According to r2SCAN+U shifted to the HSE06 gap, Na2NiAlO4 (P2/m, No. 10) has a refractive index at long wavelengths of 2.13, an electronic permittivity of 4.55, a refractive index at 589 nm of 2.91, a birefringence at long wavelengths of 0.510, a birefringence at 589 nm of 1.838 and an onset of direct absorption at 1 per μm of 2.13 eV.